Calculated properties

| Crystal | Symmetry | System | Theory | Remark | E$_{form}$ [eV/atom] | lab value |
|---|---|---|---|---|---|---|
| Ba$_{2}$CuO$_{4}$ | #139 | - | r²SCAN | - | -1.9 | - |
| Si$_{4}$ON$_{4}$ | #25 | - | r²SCAN | - | -1.4 | - |
| SrSc$_{2}$ThO$_{6}$ | #11 | - | r²SCAN | - | -3.8 | - |
| TlB$_{2}$F$_{7}$ | #187 | - | r2SCAN0 | - | -3.0 | - |
| RuPo$_{2}$ | #205 | - | r2SCAN+rVV10 | - | -0.1 | - |
| AgO | #88 | - | r²SCAN | - | -0.2 | Ag2O2 (P21/c): formation enthalpy -24.3 kJ/mol (single crystal, 298 K) |
| Sc$_{2}$AlGaN$_{4}$ | #156 | superlattice with 2/2 periodicity | PBEsol | - | -1.3 | - |
| TaBe$_{3}$ | #166 | - | PBE | - | -0.2 | - |
| MgHgBr$_{2}$ | #166 | - | r2SCAN+rVV10 | - | -1.2 | - |
| BaTm$_{2}$NiO$_{5}$ | #71 | - | PBE | - | -2.7 | - |
| NaFeF$_{3}$ | #62 | - | r²SCAN | - | -2.6 | - |
| Zn$_{2}$Ni$_{3}$O$_{6}$ | #12 | - | r2SCAN+rVV10 | - | -1.3 | - |
| anatase TiO2 | I41/amd | - | PBEsol | - | -3.2 | formation enthalpy -939.7 kJ/mol (anatase, 298 K) |
| CmWO$_{3}$N | #9 | - | r2SCAN+rVV10 | - | -2.5 | - |
| alpha-MoB$_{2}$ | #191 | - | MACE-MPA-0 (machine-learned potential) | - | -0.3 | formation enthalpy -96.2 kJ/mol, or -0.332 eV/atom (hexagonal, 298 K) |
| Pb$_{2}$CuO$_{3}$ | #72 | - | r2SCAN+rVV10 | - | -1.0 | - |
| MoZrTiN3 | I4mm | - | RPBE | doubtful: it includes the strain energy of another functional's geometry | -1.2 | - |
| LuPtB | Pnma | - | PBE | - | -0.7 | - |
| Co$_{3}$OsAl$_{4}$ | #229 | - | LDA | - | -0.6 | - |
| Re$_{3}$Os | #223 | - | PBEsol | - | 0.2 | - |
| Cs$_{2}$Cu$_{3}$Se$_{3}$ | #8 | - | PBEsol | - | -0.5 | - |
| NaO4Re | I41/a | - | r²SCAN | doubtful: it includes the strain energy of another functional's geometry | -1.9 | formation enthalpy -249.4 kcal/mol (298 K) |
| KTh$_{2}$V$_{3}$O$_{12}$ | #70 | - | r²SCAN | - | -3.1 | - |
| HgMoO$_{4}$ | #15 | - | HSE06 | - | -1.4 | - |